According to r2SCAN, HfLaSbO6 (space group P312) has a one-dimensional rms displacement of La atoms at 298 K of 0.081 angstrom, a one-dimensional rms displacement of Hf atoms at 298 K of 0.070 angstrom, a one-dimensional rms displacement of Sb atoms at 298 K of 0.064 angstrom and a one-dimensional rms displacement of O atoms at 298 K of 0.087 angstrom.
At the r2SCAN+U level, Ca2AlVO5 (space group Cm) shows a one-dimensional rms displacement of Ca atoms at 298 K of 0.083 angstrom, a one-dimensional rms displacement of Al atoms at 298 K of 0.064 angstrom, a one-dimensional rms displacement of V atoms at 298 K of 0.060 angstrom and a one-dimensional rms displacement of O atoms at 298 K of 0.084 angstrom.
According to r2SCAN, PdFeZr2Sb2 (space group I-42d) has a one-dimensional rms displacement of Zr atoms at 298 K of 0.066 angstrom, a one-dimensional rms displacement of Fe atoms at 298 K of 0.066 angstrom, a one-dimensional rms displacement of Pd atoms at 298 K of 0.067 angstrom and a one-dimensional rms displacement of Sb atoms at 298 K of 0.065 angstrom.
At the r2SCAN+rVV10 level, ordered BaSe1.5S0.5 (space group P1) shows a one-dimensional rms displacement of Ba atoms at 298 K of 0.125 angstrom, a one-dimensional rms displacement of Se atoms at 298 K of 0.135 angstrom and a one-dimensional rms displacement of S atoms at 298 K of 0.138 angstrom.
At the r2SCAN level, LuAu2 (space group I4/mmm) shows a one-dimensional rms displacement of Lu atoms at 298 K of 0.076 angstrom and a one-dimensional rms displacement of Au atoms at 298 K of 0.091 angstrom.
At the r2SCAN level, chalcopyrite GaCuS2 shows a one-dimensional rms displacement of Cu atoms at 298 K of 0.116 angstrom, a one-dimensional rms displacement of Ga atoms at 298 K of 0.088 angstrom and a one-dimensional rms displacement of S atoms at 298 K of 0.087 angstrom.
According to r2SCAN, α-Ga4GeO8 has a one-dimensional rms displacement of Ga atoms at 298 K of 0.061 angstrom, a one-dimensional rms displacement of Ge atoms at 298 K of 0.058 angstrom and a one-dimensional rms displacement of O atoms at 298 K of 0.073 angstrom.
At the r2SCAN level, Al16Pd7Ti6 (space group Fm-3m) shows a one-dimensional rms displacement of Ti atoms at 298 K of 0.113 angstrom, a one-dimensional rms displacement of Pd atoms at 298 K of 0.074 angstrom and a one-dimensional rms displacement of Al atoms at 298 K of 0.077 angstrom.
At the r2SCAN level, BaH2TeO2F4 (space group Pmn21) shows a one-dimensional rms displacement of Ba atoms at 298 K of 0.119 angstrom, a one-dimensional rms displacement of H atoms at 298 K of 0.185 angstrom, a one-dimensional rms displacement of Te atoms at 298 K of 0.107 angstrom, a one-dimensional rms displacement of O atoms at 298 K of 0.124 angstrom and a one-dimensional rms displacement of F atoms at 298 K of 0.151 angstrom.
According to r2SCAN, BiPtDy (space group F-43m) has a one-dimensional rms displacement of Dy atoms at 298 K of 0.074 angstrom, a one-dimensional rms displacement of Pt atoms at 298 K of 0.082 angstrom and a one-dimensional rms displacement of Bi atoms at 298 K of 0.074 angstrom.
According to r2SCAN+rVV10, Cu2WTe4 (space group P-42m) has a one-dimensional rms displacement of Cu atoms at 298 K of 0.126 angstrom, a one-dimensional rms displacement of W atoms at 298 K of 0.098 angstrom and a one-dimensional rms displacement of Te atoms at 298 K of 0.123 angstrom.
At the r2SCAN+U level, CrGaCoO4 (space group P4122) shows a one-dimensional rms displacement of Co atoms at 298 K of 0.067 angstrom, a one-dimensional rms displacement of Ga atoms at 298 K of 0.061 angstrom, a one-dimensional rms displacement of Cr atoms at 298 K of 0.056 angstrom and a one-dimensional rms displacement of O atoms at 298 K of 0.067 angstrom.
According to r2SCAN, Al2CaC2 (space group P-3m1) has a one-dimensional rms displacement of Ca atoms at 298 K of 0.071 angstrom, a one-dimensional rms displacement of Al atoms at 298 K of 0.060 angstrom and a one-dimensional rms displacement of C atoms at 298 K of 0.065 angstrom.
According to r2SCAN+U, perovskite YTiO3 (space group Pnma) has a one-dimensional rms displacement of Y atoms at 298 K of 0.070 angstrom, a one-dimensional rms displacement of Ti atoms at 298 K of 0.060 angstrom and a one-dimensional rms displacement of O atoms at 298 K of 0.078 angstrom.
According to r2SCAN+U, CrO (space group Cccm) has a one-dimensional rms displacement of Cr atoms at 298 K of 0.079 angstrom and a one-dimensional rms displacement of O atoms at 298 K of 0.080 angstrom.
According to r2SCAN, LaGeSbO6 (space group P312) has a one-dimensional rms displacement of La atoms at 298 K of 0.078 angstrom, a one-dimensional rms displacement of Ge atoms at 298 K of 0.064 angstrom, a one-dimensional rms displacement of Sb atoms at 298 K of 0.061 angstrom and a one-dimensional rms displacement of O atoms at 298 K of 0.083 angstrom.
At the r2SCAN+rVV10 level, PtTl2Br2Cl4 (space group I4/mmm) shows a one-dimensional rms displacement of Tl atoms at 298 K of 0.193 angstrom, a one-dimensional rms displacement of Pt atoms at 298 K of 0.109 angstrom, a one-dimensional rms displacement of Br atoms at 298 K of 0.154 angstrom and a one-dimensional rms displacement of Cl atoms at 298 K of 0.169 angstrom.
At the r2SCAN+rVV10 level, In2SeS2 (space group I41md) shows a one-dimensional rms displacement of In atoms at 298 K of 0.149 angstrom, a one-dimensional rms displacement of Se atoms at 298 K of 0.197 angstrom and a one-dimensional rms displacement of S atoms at 298 K of 0.144 angstrom.
According to r2SCAN, Ti5HfN5 (space group C2/m) has a one-dimensional rms displacement of Hf atoms at 298 K of 0.048 angstrom, a one-dimensional rms displacement of Ti atoms at 298 K of 0.058 angstrom and a one-dimensional rms displacement of N atoms at 298 K of 0.059 angstrom.
At the r2SCAN+rVV10 level, YH2Br (space group P-3m1) shows a one-dimensional rms displacement of Y atoms at 298 K of 0.081 angstrom, a one-dimensional rms displacement of H atoms at 298 K of 0.151 angstrom and a one-dimensional rms displacement of Br atoms at 298 K of 0.099 angstrom.
At the r2SCAN+rVV10 level, AlKTe2 (space group I4/mcm) shows a one-dimensional rms displacement of K atoms at 298 K of 0.152 angstrom, a one-dimensional rms displacement of Al atoms at 298 K of 0.116 angstrom and a one-dimensional rms displacement of Te atoms at 298 K of 0.116 angstrom.
According to r2SCAN, NASICON-type AgTi2P3O12 has a one-dimensional rms displacement of Ag atoms at 298 K of 0.238 angstrom, a one-dimensional rms displacement of Ti atoms at 298 K of 0.070 angstrom, a one-dimensional rms displacement of P atoms at 298 K of 0.071 angstrom and a one-dimensional rms displacement of O atoms at 298 K of 0.116 angstrom.
According to r2SCAN, Sn(PO4)F (space group Pnma) has a one-dimensional rms displacement of Sn atoms at 298 K of 0.070 angstrom, a one-dimensional rms displacement of P atoms at 298 K of 0.073 angstrom, a one-dimensional rms displacement of O atoms at 298 K of 0.109 angstrom and a one-dimensional rms displacement of F atoms at 298 K of 0.107 angstrom.